Simulation summary

Q: What does vdW-DF3-opt2 give for monoclinic PbSSeSn (space group Cm)?
A: The cell volume is 214.4 Å³ and the number of formula units Z is 2.

Task: estimate the r2SCAN+D3(BJ) result for trigonal H<sub>2</sub>S<sub>2</sub>Sr (space group P-3m1).
Answer: cell volume 108.0 Å³ and number of atoms in the cell 5